{"formula": "Al2Ir2MgMnTi2", "sg": "P-4m2", "xc": "r2SCAN meta-GGA", "average net Bader charge per Mg atom [e]": 1.56, "average net Bader charge per Ti atom [e]": 1.33, "average net Bader charge per Mn atom [e]": 0.17, "average net Bader charge per Ir atom [e]": -3.68, "average net Bader charge per Al atom [e]": 1.50}
{"formula": "rubidium uranium titanium oxide (RbUTiO5)", "sg": "C2/c", "xc": "HSE06 hybrid DFT", "calculated band-gap energy [eV]": 3.82}
{"formula": "Sc2MoAl2Ga", "sg": "C2/m", "xc": "HSE06 hybrid DFT", "lowest optical phonon frequency at Γ (imaginary shown as negative) [cm-1]": 129.8}
{"formula": "InSbSe", "sg": "Pnma", "case": "temperature: 600, bands: hse06, carriers: electrons, doping: 19", "xc": "strained cells' stresses (r2SCAN+rVV10)", "AMSET input longitudinal modulus [GPa]": 33}